With GGA-PBEsol, we obtain for CaYPt4In2 (P-6m2) a V/N of 20 A^3/atom.